DFT results

| crystal | space group | method | result |
|---|---|---|---|
| KAg3Br6 | Cmmm | r2SCAN+rVV10 | mean Bader basin volume (K) 21.9 Å³; mean Bader basin volume (Ag) 20.4 Å³; mean Bader basin volume (Br) 34.3 Å³ |
| tetragonal Ba2Rh3PdSb4 | P-4m2 | DFT (r2SCAN) | states at the Fermi level per eV per atom of its element (Ba 5d) 0.45; states at the Fermi level per eV per atom of its element (Rh 4d) 0.67; states at the Fermi level per eV per atom of its element (Pd 4d) 0.35; states at the Fermi level per eV per atom of its element (Sb 5s) 0.041; states at the Fermi level per eV per atom of its element (Sb 5p) 0.46 |